Compound & Space group & Case & Method & Remark & Result & experiment \\
\hline
Ba2AuTe2F2 & P-4m2 & at 300 K & r2SCAN+rVV10 & metallic, and in good metals electrons carry most of the heat; the lattice part leaves out scattering by electrons, so may be too high & lattice heat conductivity 1.4 W m⁻¹ K⁻¹; κ_lat without phonon-isotope scattering 1.4 W m⁻¹ K⁻¹; lattice contribution to the thermal conductivity with 100 nm grains 0.95 W m⁻¹ K⁻¹; phonon thermal diffusivity Dph 0.94 mm²/s; constant-volume heat capacity 1.53 MJ/(m³ K); mode-heat-capacity-weighted average anharmonic linewidth as a percentage of frequency 4.1 & - \\
Ca2MoN3 & No. 2 & at 600 K & r²SCAN & - & κL along a 1.7 W m⁻¹ K⁻¹; lattice thermal conductivity along the b axis 2.2 W m⁻¹ K⁻¹; κL along c 2.0 W m⁻¹ K⁻¹ & - \\
PdAs2 & C2/c & at 600 K & r²SCAN & - & lattice heat conductivity 9.7 W m⁻¹ K⁻¹; κ_lat without phonon-isotope scattering 9.8 W m⁻¹ K⁻¹; lattice contribution to the thermal conductivity with 100 nm grains 5.6 W m⁻¹ K⁻¹; phonon thermal diffusivity Dph 4.8 mm²/s; constant-volume heat capacity 2.04 MJ/(m³ K); mode-heat-capacity-weighted average anharmonic linewidth as a percentage of frequency 1.1 & - \\
4H-BaMnO3 & - & at 300 K & r2SCAN+U & - & lattice heat conductivity 6.8 W m⁻¹ K⁻¹; κ_lat without phonon-isotope scattering 6.8 W m⁻¹ K⁻¹; lattice contribution to the thermal conductivity with 100 nm grains 4.4 W m⁻¹ K⁻¹; phonon thermal diffusivity Dph 2.6 mm²/s; constant-volume heat capacity 2.56 MJ/(m³ K); mode-heat-capacity-weighted average anharmonic linewidth as a percentage of frequency 1.6 & - \\
Ca5Ge2P6 & No. 55 & at 300 K & r²SCAN & - & κL along a 2.9 W m⁻¹ K⁻¹; lattice thermal conductivity along the b axis 1.9 W m⁻¹ K⁻¹; κL along c 5.4 W m⁻¹ K⁻¹ & - \\
YSF & No. 62 & at 300 K & r²SCAN & - & κL along a 2.6 W m⁻¹ K⁻¹; lattice thermal conductivity along the b axis 5.8 W m⁻¹ K⁻¹; κL along c 4.6 W m⁻¹ K⁻¹ & - \\
fergusonite TbTaO4 & - & at 300 K & r²SCAN & - & κL along a 6.6 W m⁻¹ K⁻¹; lattice thermal conductivity along the b axis 4.4 W m⁻¹ K⁻¹; κL along c 6.5 W m⁻¹ K⁻¹ & - \\
PtSe2O5 & C2/c & at 300 K & r2SCAN+rVV10 & - & lattice heat conductivity 3.6 W m⁻¹ K⁻¹; κ_lat without phonon-isotope scattering 3.6 W m⁻¹ K⁻¹; lattice contribution to the thermal conductivity with 100 nm grains 2.7 W m⁻¹ K⁻¹; phonon thermal diffusivity Dph 1.7 mm²/s; constant-volume heat capacity 2.16 MJ/(m³ K); mode-heat-capacity-weighted average anharmonic linewidth as a percentage of frequency 1.7 & - \\
Cd2OSe & No. 36 & at 300 K & r²SCAN & - & κL along a 2.3 W m⁻¹ K⁻¹; lattice thermal conductivity along the b axis 1.2 W m⁻¹ K⁻¹; κL along c 1.7 W m⁻¹ K⁻¹ & - \\
Na2PtTeO6 & No. 163 & at 300 K & r²SCAN & - & lattice heat conductivity 8.8 W m⁻¹ K⁻¹; κ_lat without phonon-isotope scattering 8.8 W m⁻¹ K⁻¹; lattice contribution to the thermal conductivity with 100 nm grains 6.1 W m⁻¹ K⁻¹; phonon thermal diffusivity Dph 3.5 mm²/s; constant-volume heat capacity 2.50 MJ/(m³ K); mode-heat-capacity-weighted average anharmonic linewidth as a percentage of frequency 1.2 & - \\
MnP4O11 & No. 14 & at 300 K & r2SCAN+U & - & lattice thermal conductivity along the b axis 1.1 W m⁻¹ K⁻¹ & - \\
Ba2AsP & No. 8 & at 600 K & r2SCAN+rVV10 & - & κL along a 1.6 W m⁻¹ K⁻¹; lattice thermal conductivity along the b axis 1.5 W m⁻¹ K⁻¹; κL along c 1.0 W m⁻¹ K⁻¹ & - \\
CsEuAsS3 & No. 14 & at 300 K & r2SCAN+rVV10 & - & κL along a 0.38 W m⁻¹ K⁻¹; lattice thermal conductivity along the b axis 0.42 W m⁻¹ K⁻¹; κL along c 0.39 W m⁻¹ K⁻¹ & - \\
PbO & No. 62 & at 300 K & r2SCAN+rVV10 & - & lattice heat conductivity 3.7 W m⁻¹ K⁻¹; κ_lat without phonon-isotope scattering 3.7 W m⁻¹ K⁻¹; lattice contribution to the thermal conductivity with 100 nm grains 3.1 W m⁻¹ K⁻¹; phonon thermal diffusivity Dph 1.9 mm²/s; constant-volume heat capacity 1.98 MJ/(m³ K); mode-heat-capacity-weighted average anharmonic linewidth as a percentage of frequency 6.5 & PbO (phase not stated): thermal conductivity = 2.77 W/(m K) (ceramic, 311 K, bulk density 7.98 g/cm3, not fully dense) \\
Li2CuW2O8 & P-1 & at 600 K & r²SCAN & - & κL along a 2.7 W m⁻¹ K⁻¹; lattice thermal conductivity along the b axis 2.9 W m⁻¹ K⁻¹; κL along c 2.5 W m⁻¹ K⁻¹ & - \\
alpha-Zr2O(PO4)2 & - & at 600 K & r²SCAN & - & κL along a 2.2 W m⁻¹ K⁻¹; lattice thermal conductivity along the b axis 3.4 W m⁻¹ K⁻¹; κL along c 1.6 W m⁻¹ K⁻¹ & - \\
YSiTe3 & P-31m & at 600 K & r2SCAN+rVV10 & - & lattice heat conductivity 1.6 W m⁻¹ K⁻¹; κ_lat without phonon-isotope scattering 1.6 W m⁻¹ K⁻¹; lattice contribution to the thermal conductivity with 100 nm grains 1.2 W m⁻¹ K⁻¹; phonon thermal diffusivity Dph 1.3 mm²/s; constant-volume heat capacity 1.23 MJ/(m³ K); mode-heat-capacity-weighted average anharmonic linewidth as a percentage of frequency 2.2 & - \\
K2ThSeS2 & No. 12 & at 300 K & r2SCAN+rVV10 & - & lattice heat conductivity 1.6 W m⁻¹ K⁻¹; κ_lat without phonon-isotope scattering 1.6 W m⁻¹ K⁻¹; lattice contribution to the thermal conductivity with 100 nm grains 1.3 W m⁻¹ K⁻¹; phonon thermal diffusivity Dph 1.2 mm²/s; constant-volume heat capacity 1.32 MJ/(m³ K); mode-heat-capacity-weighted average anharmonic linewidth as a percentage of frequency 2.5 & - \\
Cu2MgSiTe3S & No. 8 & at 300 K & r2SCAN+rVV10 & - & lattice heat conductivity 4.7 W m⁻¹ K⁻¹; κ_lat without phonon-isotope scattering 4.7 W m⁻¹ K⁻¹; lattice contribution to the thermal conductivity with 100 nm grains 2.3 W m⁻¹ K⁻¹; phonon thermal diffusivity Dph 3.0 mm²/s; constant-volume heat capacity 1.54 MJ/(m³ K); mode-heat-capacity-weighted average anharmonic linewidth as a percentage of frequency 2.0 & - \\
Co3V2O8 & No. 36 & at 600 K & r2SCAN+U & - & κL along a 3.5 W m⁻¹ K⁻¹; lattice thermal conductivity along the b axis 3.1 W m⁻¹ K⁻¹; κL along c 3.9 W m⁻¹ K⁻¹ & - \\
Y3O3S & No. 148 & at 600 K & r²SCAN & - & κL along a 6.5 W m⁻¹ K⁻¹; lattice thermal conductivity along the b axis 6.5 W m⁻¹ K⁻¹; κL along c 4.2 W m⁻¹ K⁻¹ & - \\
Sr2CaSe3 & No. 71 & at 300 K & r2SCAN+rVV10 & - & κL along a 9.4 W m⁻¹ K⁻¹; lattice thermal conductivity along the b axis 9.9 W m⁻¹ K⁻¹; κL along c 8.4 W m⁻¹ K⁻¹ & - \\
CsYbS2 & No. 194 & at 300 K & r2SCAN+rVV10 & - & lattice heat conductivity 5.3 W m⁻¹ K⁻¹; κ_lat without phonon-isotope scattering 5.4 W m⁻¹ K⁻¹; lattice contribution to the thermal conductivity with 100 nm grains 3.7 W m⁻¹ K⁻¹; phonon thermal diffusivity Dph 3.8 mm²/s; constant-volume heat capacity 1.41 MJ/(m³ K); mode-heat-capacity-weighted average anharmonic linewidth as a percentage of frequency 0.86 & - \\
Ba2Pd(PO4)2 & No. 12 & at 600 K & r²SCAN & - & κL along a 1.7 W m⁻¹ K⁻¹; lattice thermal conductivity along the b axis 2.5 W m⁻¹ K⁻¹; κL along c 1.5 W m⁻¹ K⁻¹ & - \\
half-Heusler TmNiBi & - & at 600 K & r²SCAN & - & lattice heat conductivity 5.9 W m⁻¹ K⁻¹; κ_lat without phonon-isotope scattering 5.9 W m⁻¹ K⁻¹; lattice contribution to the thermal conductivity with 100 nm grains 4.2 W m⁻¹ K⁻¹; phonon thermal diffusivity Dph 3.1 mm²/s; constant-volume heat capacity 1.91 MJ/(m³ K); mode-heat-capacity-weighted average anharmonic linewidth as a percentage of frequency 1.8 & - \\
MnAl2O4 spinel & - & at 300 K & r2SCAN+U & - & lattice heat conductivity 19 W m⁻¹ K⁻¹; κ_lat without phonon-isotope scattering 19 W m⁻¹ K⁻¹; lattice contribution to the thermal conductivity with 100 nm grains 11 W m⁻¹ K⁻¹; phonon thermal diffusivity Dph 6.5 mm²/s; constant-volume heat capacity 2.90 MJ/(m³ K); mode-heat-capacity-weighted average anharmonic linewidth as a percentage of frequency 1.1 & - \\
CoAs2O4 & P42/m & at 300 K & r2SCAN+U & - & κL along a 4.2 W m⁻¹ K⁻¹; lattice thermal conductivity along the b axis 4.2 W m⁻¹ K⁻¹; κL along c 7.8 W m⁻¹ K⁻¹ & - \\
YFeO4 & No. 141 & at 300 K & r2SCAN+U & - & lattice heat conductivity 8.0 W m⁻¹ K⁻¹; κ_lat without phonon-isotope scattering 8.0 W m⁻¹ K⁻¹; lattice contribution to the thermal conductivity with 100 nm grains 5.9 W m⁻¹ K⁻¹; phonon thermal diffusivity Dph 3.3 mm²/s; constant-volume heat capacity 2.43 MJ/(m³ K); mode-heat-capacity-weighted average anharmonic linewidth as a percentage of frequency 2.0 & - \\
SrNiP2O7 & No. 14 & at 600 K & r2SCAN+U & - & κL along a 1.5 W m⁻¹ K⁻¹; lattice thermal conductivity along the b axis 1.7 W m⁻¹ K⁻¹; κL along c 1.5 W m⁻¹ K⁻¹ & - \\
La2TiVO6 & No. 14 & at 300 K & r2SCAN+U & - & lattice heat conductivity 4.8 W m⁻¹ K⁻¹; κ_lat without phonon-isotope scattering 4.8 W m⁻¹ K⁻¹; lattice contribution to the thermal conductivity with 100 nm grains 2.9 W m⁻¹ K⁻¹; phonon thermal diffusivity Dph 1.8 mm²/s; constant-volume heat capacity 2.68 MJ/(m³ K); mode-heat-capacity-weighted average anharmonic linewidth as a percentage of frequency 2.5 & - \\
Rb2Zr(IO3)6 & R-3 & at 300 K & r²SCAN & - & lattice heat conductivity 1.1 W m⁻¹ K⁻¹; κ_lat without phonon-isotope scattering 1.1 W m⁻¹ K⁻¹; lattice contribution to the thermal conductivity with 100 nm grains 0.97 W m⁻¹ K⁻¹; phonon thermal diffusivity Dph 0.56 mm²/s; constant-volume heat capacity 1.95 MJ/(m³ K); mode-heat-capacity-weighted average anharmonic linewidth as a percentage of frequency 3.4 & - \\
MnNb4O12 & No. 1 & at 300 K & r2SCAN+U & - & lattice heat conductivity 4.7 W m⁻¹ K⁻¹; κ_lat without phonon-isotope scattering 4.7 W m⁻¹ K⁻¹; lattice contribution to the thermal conductivity with 100 nm grains 3.2 W m⁻¹ K⁻¹; phonon thermal diffusivity Dph 1.9 mm²/s; constant-volume heat capacity 2.46 MJ/(m³ K); mode-heat-capacity-weighted average anharmonic linewidth as a percentage of frequency 2.4 & - \\